* Na₂WCl₆ (P2₁/c): r2SCAN+U+rVV10 volume of the conventional unit cell 423.0 Å³, number of formula units Z 2
* Bi₇Cu₈P₁₆TeSe₄₈ (C2): r2SCAN+D4 volume of the conventional unit cell 4029 Å³, number of formula units Z 2, volume per atom 25.18 Å³
* Hf₂ZrVZn₂Ga₂ (C222): SOGGA volume of the conventional unit cell (16 atoms) 262.7 Å³
* BaLaS₂F (P4/nmm): PBEsol+D3(BJ) volume of the conventional unit cell (10 atoms) 245.0 Å³
* Ti₃Co₅ (P4/mmm): DFT (PBEsol) volume of the conventional unit cell 96.98 Å³, number of formula units Z 1, volume per atom 12.12 Å³
* MnHgVO₄ (Cmcm): PBE+U volume of the conventional unit cell (Z = 4) 384.4 Å³, volume per atom 13.73 Å³
* RbCdSb (P6₃/mmc): HSEsol volume of the conventional unit cell (12 atoms) 436.6 Å³, volume per atom 36.38 Å³
* Ni₃Sn₂Sb (Immm): r2SCAN meta-GGA volume of the conventional unit cell (24 atoms) 408.5 Å³
* Cr2Al (P-3m1): r2SCAN+rVV10 volume of the conventional unit cell 39.93 Å³, number of formula units Z 1
* Rb₃MgH₅ (I4/mcm): r2SCAN meta-GGA volume of the conventional unit cell 765.0 Å³, number of formula units Z 4
* KNaTaNbO₆ (F4̄3m): MACE-MPA-0 (machine-learned potential) volume of the conventional unit cell (40 atoms) 519.6 Å³
* Tl₂Hg₃Se₄ (P2/c): r2SCAN+rVV10 volume of the conventional unit cell (Z = 2) 514.6 Å³
* Ni₅In₂Sn (I4/mmm): DFT (PBEsol) volume of the conventional unit cell (16 atoms) 220.6 Å³
* monoclinic WO₂ (P2₁/c): HSE06 hybrid DFT volume of the conventional unit cell (Z = 4) 132.0 Å³
* Co₂AgGe₄ (R3̄m): PET-OMat-S (machine-learned potential) volume of the conventional unit cell (hexagonal axes) 340.2 Å³, number of atoms in the cell 21, volume per atom 16.20 Å³
* BaHg (Pm-3m): rSCAN volume of the conventional unit cell (Z = 1) 73.73 Å³
* FeAl₃O₆ (R3): r2SCAN+U volume of the conventional unit cell (hexagonal axes, 30 atoms) 267.6 Å³
* Ba₃Mg₄Cd₂As₆ (P31m): r2SCAN meta-GGA volume of the conventional unit cell (Z = 1) 408.2 Å³
* V₄CP₂ (P6̄2m): SevenNet-l3i5 (machine-learned potential) volume of the conventional unit cell (21 atoms) 249.2 Å³, volume per atom 11.87 Å³
* In₂B (Pnnm): PET-MAD-S 1.6 (machine-learned potential) volume of the conventional unit cell 116.3 Å³, number of formula units Z 2
* CeRh₂Ir (P4/mmm): DFT (PBE) volume of the conventional unit cell 67.28 Å³, number of formula units Z 1
* TlVN₂ (Fd3̄m): SG4 volume of the conventional unit cell 548.3 Å³, number of formula units Z 8
* Sr₂CoSi₂O₇ (C2/c): r2SCAN+U volume of the conventional unit cell 655.2 Å³, number of atoms in the cell 48, volume per atom 13.65 Å³
* EuPt5H4 (Cmmm): r2SCAN meta-GGA volume of the conventional unit cell (20 atoms) 250.4 Å³